Computed values

Calculations on LaMg₄In₂ [P4₂/mnm, no. 136] with r²SCAN yield a volume-specific absorption cross-section σ_abs/V of a small sphere in H₂O (400–700 nm) of 16 μm²/μm³ and a volume-specific absorption cross-section σ_abs/V of a small sphere in H₂O (700–1350 nm) of 4.1 μm²/μm³.